{"compound": "alpha-Zr2O(PO4)2", "space_group": "C2/m", "system": "electrons", "method": "r²SCAN + spin-orbit coupling", "Seebeck coefficient (1e+18 cm⁻³ doping, 900 K) [μV K⁻¹]": -753, "Seebeck coefficient (1e+19 cm⁻³ doping, 900 K) [μV K⁻¹]": -554, "Seebeck coefficient (1e+20 cm⁻³ doping, 900 K) [μV K⁻¹]": -356, "Seebeck coefficient (1e+21 cm⁻³ doping, 900 K) [μV K⁻¹]": -164}
{"compound": "SrCaCu(PO₄)₂", "space_group": "Cm, no. 8", "method": "r²SCAN+U", "volume per atom [A^3/atom]": 13.6}
{"compound": "P4/mmm NbRu(111)/P6/mmm YGa₂(101̄1) interface", "method": "r²SCAN+rVV10", "work of separation [J m⁻²]": 3.58, "minimum atom–atom distance between film and substrate [Å]": 2.42, "contact potential difference Φ(NbRu) − Φ(YGa₂) [eV]": 0.21}
{"compound": "As substituting for Si at the NiSi(001)/Si(001) interface", "system": "1.12×10¹⁴ per cm²", "method": "r2SCAN", "remark": "the contact is strongly strained; the reference site may not be converged; an idealized interface; this method failed its lab check", "E_seg (from bulk Si) [eV]": -0.84, "E_seg (relative to bulk NiSi) [eV]": -1.08, "ΔE for impurity transfer (bulk Si → bulk NiSi) [eV]": 0.24}
{"compound": "C18H4F4N4S4", "space_group": "P-1", "system": "at 1 GPa", "method": "mTASK", "calculated direct band gap [eV]": 1.970}
{"compound": "InSb3Se6", "space_group": "P21/m", "method": "r²SCAN+rVV10", "principal EFG component V_zz at the In site [×10²¹ V/m²]": -4.58, "asymmetry parameter of the electric field gradient at In": 0.58, "In quadrupolar coupling magnitude [MHz]": 85.5, "highest In NQR frequency [MHz]": 13.8}
{"compound": "BaRhCuZn", "space_group": "R3m", "method": "r2SCAN", "unscreened Drude ħω_p [eV]": 4.42, "lowest principal unscreened plasma frequency [eV]": 2.79, "lowest plasmon energy ħω_pl [eV]": 8.05, "localized surface plasmon resonance quality factor −ε_1/ε_2 at 633 nm": 0.13, "opaque-surface solar absorptance α_sol [%]": 44, "visible light transmittance of a 10 nm film [%]": 32}
{"compound": "Ca₄P₆O₁₉", "space_group": "P1̄, no. 2", "system": "La_{Ca} defect, site 2i at 0.19 0.01 0.63, in the growth that favours it most", "method": "r²SCAN with HSE06 band edges", "defect formation energy ΔH_D,q (q = +1, E_F = E_V) [eV]": -3.14, "defect formation energy ΔH_D,q (q = 0, E_F = E_V) [eV]": 2.85, "defect formation energy ΔH_D,q (q = -2, E_F = E_V) [eV]": 11.97, "defect formation energy ΔH_D,q (q = -3, E_F = E_V) [eV]": 17.15}
{"compound": "La₂Rh₄AgSn₃", "space_group": "P4̄m2, no. 115", "method": "r2SCAN", "per-atom electron population of the occupied Ag(4d) states": 9.8, "centre of gravity of the occupied Ag 4d states with respect to the Fermi energy [eV]": -5.00, "per-atom electron population of the occupied Sn(5s) states": 1.3, "centre of gravity of the occupied Sn 5s states with respect to the Fermi energy [eV]": -7.95, "per-atom electron population of the occupied Sn(5p) states": 2.6, "centre of gravity of the occupied Sn 5p states with respect to the Fermi energy [eV]": -3.05}
{"compound": "Rb₂AuVS₄", "space_group": "Fddd, no. 70", "method": "r²SCAN+rVV10", "per-atom electron population of the occupied S(3p) states": 4.7, "S 3p-band center vs. VBM (occupied states) [eV]": -2.83}
{"compound": "rubidium lithium molybdate (RbLiMoO₄)", "space_group": "Cc, no. 9", "method": "r2SCAN", "maximum polar-mode LO frequency ω_LO [cm⁻¹]": 934}
{"compound": "magnesium hafnate (MgHfO₃)", "space_group": "R3̄, no. 148", "method": "GW (G0W0@r²SCAN)", "calculated E_g^dir [eV]": 7.62, "renormalisation factor Z at the valence-band maximum": 0.79, "Z_CBM": 0.84, "calculated E_g^SOC [eV]": 7.59, "calculated smallest same-k valence-to-conduction gap with SOC [eV]": 7.59}